crystal & symmetry & theory & remark & result \\
\hline
monoclinic Ca$_{2}$CrRe$_{2}$O$_{12}$ & P2$_{1}$, #4 & r2SCAN & - & volume of the conventional unit cell (Z = 2) 574.9 Å³ \\
Sn3Ge3Pb4 & R3m & r2SCAN & - & volume of the conventional unit cell (hexagonal axes) 1016 Å³; number of formula units Z 3 \\
monoclinic Sn$_{2}$Ge$_{3}$Si & Cm, #8 & PBEsol & - & volume of the conventional unit cell (12 atoms) 310.4 Å³; volume per atom 25.87 Å³ \\
hexagonal ZrRu$_{2}$ & P6$_{3}$/mmc, #194 & PET-OMat-S (machine-learned potential) & - & volume of the conventional unit cell (Z = 4) 198.7 Å³ \\
trigonal Ni$_{5}$Au$_{3}$In$_{4}$ & P3m1, #156 & r2SCAN & - & volume of the conventional unit cell 188.2 Å³; number of formula units Z 1 \\
orthorhombic Li$_{2}$AgAuHfS$_{4}$ & I222, #23 & PET-OMAD-S+D3(BJ) (machine-learned potential) & - & volume of the conventional unit cell (Z = 2) 350.8 Å³ \\
CuPt-type InAlP$_{2}$ & - & PET-OMAD-S (machine-learned potential) & - & volume of the conventional unit cell (hexagonal axes) 273.9 Å³; number of formula units Z 3; volume per atom 22.82 Å³ \\
rhombohedral Li$_{2}$MgCoN$_{2}$ & R3m, #160 & PBEsol & not the ground state; doubtful: it relaxed to a cell whose proportions differ from the given one's by over 8% & volume of the conventional unit cell (hexagonal axes) 167.4 Å³; number of atoms in the cell 18; volume per atom 9.302 Å³ \\
orthorhombic NaAlSiO$_{4}$ & Pca2$_{1}$, #29 & r2SCAN & - & volume of the conventional unit cell (Z = 8) 735.3 Å³ \\
tetragonal YCuOSe & P4/nmm, #129 & HSE06 & - & volume of the conventional unit cell (Z = 2) 131.6 Å³ \\
hexagonal Cu$_{2}$SSe & P$\bar{6}$m2, #187 & PBEsol & - & volume of the conventional unit cell 61.03 Å³; number of formula units Z 1 \\
orthorhombic NbSi & Cmmm, #65 & r2SCAN & - & volume of the conventional unit cell (Z = 2) 62.71 Å³ \\
BaSrAl7Ge & P4mm & PET-OMat-S (machine-learned potential) & - & volume of the conventional unit cell 228.7 Å³; number of atoms in the cell 10 \\
rhombohedral Ca$_{2}$Au$_{3}$Ga & R$\bar{3}$m, #166 & HSE06 & - & volume of the conventional unit cell (hexagonal axes) 378.3 Å³; number of formula units Z 3; volume per atom 21.01 Å³ \\
tetragonal KO$_{2}$ & - & vdW-DF-cx & - & volume of the conventional unit cell 100.6 Å³; number of atoms in the cell 6 \\
rhombohedral NaLaLiInCl$_{6}$ & R3, #146 & rev-vdW-DF2 & - & volume of the conventional unit cell (hexagonal axes) 830.8 Å³; number of atoms in the cell 30 \\
orthorhombic Li$_{3}$SCl & Pmc2$_{1}$, #26 & r2SCAN & - & volume of the conventional unit cell 172.6 Å³; number of atoms in the cell 10 \\
Mn4CuGe & P4/mmm & r2SCAN & - & volume of the conventional unit cell (6 atoms) 84.54 Å³ \\
cubic Rb$_{2}$NaBeF$_{6}$ & Fm$\bar{3}$m, #225 & PBEsol & - & volume of the conventional unit cell 544.4 Å³; number of formula units Z 4; volume per atom 13.61 Å³ \\
triclinic AlCu & P$\bar{1}$, #2 & SevenNet-0 (machine-learned potential) & - & volume of the conventional unit cell (10 atoms) 140.0 Å³ \\
Ba2MgZnN & P4/mmm & PET-MAD-S 1.6 (machine-learned potential) & - & volume of the conventional unit cell (Z = 1) 137.9 Å³ \\
tetragonal LiIn$_{3}$ & I4/mmm, #139 & HISS & - & volume of the conventional unit cell (8 atoms) 184.4 Å³ \\
monoclinic ZrPdS$_{4}$ & P2/m, #10 & rev-vdW-DF2 & - & volume of the conventional unit cell (6 atoms) 120.5 Å³ \\
monoclinic In$_{2}$GaSb$_{2}$P & Cm, #8 & revPBE+D3(BJ) & - & volume of the conventional unit cell (Z = 2) 350.3 Å³ \\
trigonal CaSbAsO$_{6}$ & P$\bar{3}$1m, #162 & OFR2 & - & volume of the conventional unit cell (Z = 2) 225.0 Å³ \\
monoclinic AgPtSe$_{2}$ & C2/m, #12 & r2SCAN+rVV10 & - & volume of the conventional unit cell 2903 Å³; number of atoms in the cell 144 \\
trigonal Nb$_{2}$C & P$\bar{3}$m1, #164 & PBEsol & - & volume of the conventional unit cell 41.46 Å³; number of formula units Z 1 \\
orthorhombic Sr$_{2}$Ag & Pnnm, #58 & MS-PBEl & - & volume of the conventional unit cell (Z = 2) 272.2 Å³ \\
tetragonal Ba$_{2}$InPuO$_{6}$ & I4/m, #87 & r2SCAN+U & - & volume of the conventional unit cell (Z = 2) 311.4 Å³ \\
trigonal MgCdZn$_{4}$O$_{6}$ & P3, #143 & PBEsol & - & volume of the conventional unit cell 149.9 Å³; number of atoms in the cell 12; volume per atom 12.49 Å³ \\
rhombohedral CdSe & R3m, #160 & r2SCAN & - & volume of the conventional unit cell (hexagonal axes, Z = 12) 694.2 Å³ \\
tetragonal Cr$_{2}$ZnGe & I4/mmm, #139 & r2SCAN & - & volume of the conventional unit cell (Z = 4) 229.8 Å³ \\